Simulation summary

At the r²SCAN + SOC level, RuSe2 [C2/m] shows a SOC-induced valence-band spin splitting of 0.00 meV, a linear spin-splitting coefficient for holes of 0.00 eV Å, a conduction band spin-splitting energy of 0.00 meV and a k-linear conduction-band spin-splitting coefficient of 0.00 eV Å. According to r²SCAN + SOC, Cu2CdGeSe2S2 [C2] has a SOC-induced valence-band spin splitting of 4 meV, a linear spin-splitting coefficient for holes of 0.24 eV Å, a conduction band spin-splitting energy of 2 meV and a k-linear conduction-band spin-splitting coefficient of 0.25 eV Å. According to r²SCAN + SOC, Li6HfZr2N6 [P-31m] has a SOC-induced valence-band spin splitting of 0.00 meV, a linear spin-splitting coefficient for holes of 0.00 eV Å, a conduction band spin-splitting energy of 0.00 meV and a k-linear conduction-band spin-splitting coefficient of 0.00 eV Å. According to r²SCAN + SOC, Ge1 P2 Zn1 [No. 115] has a SOC-induced valence-band spin splitting of 0.00 meV and a conduction band spin-splitting energy of 0.00 meV. At the r²SCAN + SOC level, K3 O8 Se2 Tl1 [No. 164] shows a SOC-induced valence-band spin splitting of 0.00 meV, a linear spin-splitting coefficient for holes of 0.00 eV Å, a conduction band spin-splitting energy of 0.00 meV and a k-linear conduction-band spin-splitting coefficient of 0.00 eV Å. At the r²SCAN + SOC level, Ba4 Cl1 P1 Se2 [No. 10] shows a SOC-induced valence-band spin splitting of 0.00 meV, a linear spin-splitting coefficient for holes of 0.00 eV Å, a conduction band spin-splitting energy of 0.00 meV and a k-linear conduction-band spin-splitting coefficient of 0.00 eV Å. According to r²SCAN + SOC, Be1 S1 [No. 136] has a SOC-induced valence-band spin splitting of 0.00 meV, a linear spin-splitting coefficient for holes of 0.00 eV Å, a conduction band spin-splitting energy of 0.00 meV and a k-linear conduction-band spin-splitting coefficient of 0.00 eV Å. According to r²SCAN + SOC, Ba2AlGeP [P21/m] has a SOC-induced valence-band spin splitting of 0.00 meV, a linear spin-splitting coefficient for holes of 0.00 eV Å, a conduction band spin-splitting energy of 0.00 meV and a k-linear conduction-band spin-splitting coefficient of 0.00 eV Å.